Calculations on trigonal VHf$_3$S$_4$Te$_4$ [P3m1] with TPSS (remark: another spin order may be lower) yield a magnetic moment of 1.22 μB per formula unit.

Calculations on Cs2AlRe(CN)6 [Fm-3m] with r2SCAN+rVV10 yield a magnetic moment of 0.00 μB per formula unit.

Calculations on Al2Ge5O13 [P-1] with r2SCAN+rVV10 yield a magnetic moment of 0.00 μB per formula unit.

Calculations on monoclinic NaZnZr$_2$F$_{11}$ [C2/m] with DFT (r2SCAN) yield a magnetic moment of 0.00 μB per formula unit.

Calculations on tetragonal Nb$_4$MoGe$_2$P [I4/mcm] with DFT (r2SCAN) yield a magnetic moment of 0.00 μB per formula unit.

Calculations on tetragonal Yb$_3$GdCu$_8$ [P$\bar{4}$m2] with TM (remark: 4f moments left out; another spin order may be lower) yield a magnetic moment of 7.39 μB per formula unit.

Calculations on orthorhombic LaRhH [Cmcm] with DFT (r2SCAN) yield a magnetic moment of 0.00 μB per formula unit.

With r2SCAN+rVV10, we obtain for orthorhombic BaLaCuS$_3$ [Pnma] a magnetic moment of 0.00 μB per formula unit.

Calculations on rhombohedral K$_2$TiTeO$_6$ [R3] with DFT (r2SCAN) yield a magnetic moment of 0.00 μB per formula unit.

Calculations on tetragonal TiPd$_8$ [I4/mmm] with DFT (r2SCAN) yield a magnetic moment of 0.00 μB per formula unit.

With DFT (r2SCAN), we obtain for monoclinic Re$_3$FeB$_4$ [Pm] (remark: another spin order may be lower) a magnetic moment of 2.86 μB per formula unit.

Calculations on MoCoSi [P-62m] with DFT (r2SCAN) yield a magnetic moment of 1.6 μB per formula unit.

Calculations on double perovskite Rb$_2$NaInF$_6$ with DFT (r2SCAN) yield a magnetic moment of 0.00 μB per formula unit.

With DFT (LDA), we obtain for rhombohedral PtNi [R$\bar{3}$m] a magnetic moment of 0.85 μB per formula unit.

Calculations on Cs10Cd2O7 [P-1] with DFT-PBE yield a magnetic moment of 0.00 μB per formula unit.

With hybrid DFT (HSE06), we obtain for monoclinic Co$_3$FeSe$_4$S$_4$ [C2/m] (remark: another spin order may be lower) a magnetic moment of 1.80 μB per formula unit.

Calculations on tetragonal AlScCs2S4 [I-4] with r2SCAN+rVV10 yield a magnetic moment of 0.00 μB per formula unit.

Calculations on orthorhombic iron pernitride [Pnnm] with AM05 yield a magnetic moment of 0.00 μB per formula unit.

With HSE06+D3, we obtain for rhombohedral bismuth trichloride [R$\bar{3}$] a magnetic moment of 0.00 μB per formula unit.

Calculations on orthorhombic TiVO$_4$ [Pmc2$_1$] with DFT-PBEsol (remark: other calculations of this phase find no net moment) yield a magnetic moment of 0.98 μB per formula unit.

Calculations on hexagonal V$_2$InC [P6$_3$/mmc] with DFT-PBEsol yield a magnetic moment of 0.00 μB per formula unit.

With DFT-PBEsol, we obtain for orthorhombic MnAl$_2$Te$_4$ [Fmm2] a magnetic moment of 0.00 μB per formula unit.

With DFT-PBEsol, we obtain for cubic RaPdP [P2$_1$3] a magnetic moment of 0.00 μB per formula unit.

Calculations on tetragonal MgAs$_2$ [I4$_1$22] with r2SCAN+rVV10 yield a magnetic moment of 0.00 μB per formula unit.